rhombohedral InGa3B4O12 in R32, rhombohedral
functional: GGA-PBEsol
cell volume V (hexagonal axes): 572.3 Å³
number of formula units Z: 3
volume per atom: 9.538 Å³

trigonal TiPtSSe3 in P3m1, trigonal
functional: optB88-vdW
cell volume V (Z = 1): 132.3 Å³

orthorhombic VMnB2 in Amm2, orthorhombic
functional: r²SCAN
cell volume V (8 atoms): 70.32 Å³

cubic MnGa4 in Im-3m, cubic
functional: rVV10
remark: not the ground state
cell volume V (10 atoms): 179.2 Å³

trigonal ordered In0.5Ga0.5Se in P3m1, trigonal
functional: PET-OMat-S+D3(BJ) (machine-learned potential)
cell volume V: 214.5 Å³
number of atoms in the cell: 8
volume per atom: 26.82 Å³

TlAlSe2 in I4/mcm
functional: HSE
cell volume V: 428.5 Å³
number of atoms in the cell: 16

CdZn2STe2 in C222
functional: MACE-MPA-0 (machine-learned potential)
cell volume V (12 atoms): 303.5 Å³
volume per atom: 25.29 Å³

monoclinic Ba2Ru3B5 in C2, monoclinic
functional: r²SCAN
cell volume V: 303.6 Å³
number of formula units Z: 2
volume per atom: 15.18 Å³

TiVCAs in P-3m1
functional: r²SCAN
cell volume V: 99.68 Å³
number of formula units Z: 2

hexagonal BaZrSe3 in P6_3/mmc, hexagonal
functional: PET-OMat-S (machine-learned potential)
cell volume V: 290.3 Å³
number of atoms in the cell: 10
volume per atom: 29.03 Å³

trigonal ordered Mg0.5Hg0.5Te in P3m1, trigonal
functional: PET-MAD-S 1.6 (machine-learned potential)
cell volume V (4 atoms): 138.8 Å³

tetragonal YLuZnIn in I-4m2, tetragonal
functional: PET-OMat-S (machine-learned potential)
cell volume V: 192.4 Å³
number of formula units Z: 2
volume per atom: 24.05 Å³